When CuCoWTi [Pm] is calculated with DFT-PBEsol, the net magnetic moment per formula unit is 0.10 μB.
We ran r2SCAN+rVV10 on ZnLiPS4 [I-4] and found that its net magnetic moment per formula unit is 0.00 μB.
When ZnSr2Ba5 [Pbam] is calculated with DFT (r2SCAN), the net magnetic moment per formula unit is 0.87 μB.
We ran hybrid DFT (HSE06) on Zn2Mn3Y3N2 [R-3m] (remark: another spin order may be lower) and found that its net magnetic moment per formula unit is 11.78 μB.
When InLi3Cs2S4 [P4222] is calculated with DFT (r2SCAN), the net magnetic moment per formula unit is 0.00 μB.
When MnPtO3 [R-3] is calculated with DFT (r2SCAN), the net magnetic moment per formula unit is 0.00 μB.
We ran DFT (r2SCAN) on TlRb2Ge3F9 [P3c1] and found that its net magnetic moment per formula unit is 0.00 μB.
We ran r2SCAN+U on Mn4Mg35GeO40 [Cm] and found that its net magnetic moment per formula unit is 0.00 μB.
When PdMnSb6 [C2/m] is calculated with DFT (r2SCAN), the net magnetic moment per formula unit is 0.00 μB.
We ran DFT (r2SCAN) on Mo2CoNi [I4/mmm] (remark: another spin order may be lower) and found that its net magnetic moment per formula unit is 1.04 μB.
When Cr3LiO8 [Pnnm] is calculated with vdW-DF-cx (remark: not the ground state), the net magnetic moment per formula unit is 3.0 μB.
We ran vdW-DF2 on MnCrCaP2 [I-4m2] (remark: other calculations of this phase find no net moment) and found that its net magnetic moment per formula unit is 3.06 μB.
We ran DFT (r2SCAN) on V2ZrH6 [I4/mmm] and found that its net magnetic moment per formula unit is 0.00 μB.
We ran r2SCAN+U on TaCrO4 [P2/m] and found that its net magnetic moment per formula unit is 0.00 μB.
When MoRh2O6 [P42/mnm] is calculated with hybrid DFT (HSE06), the net magnetic moment per formula unit is 0.00 μB.
We ran r2SCAN+rVV10 on Nb2Cd2O7 [Fd-3m] and found that its net magnetic moment per formula unit is 0.00 μB.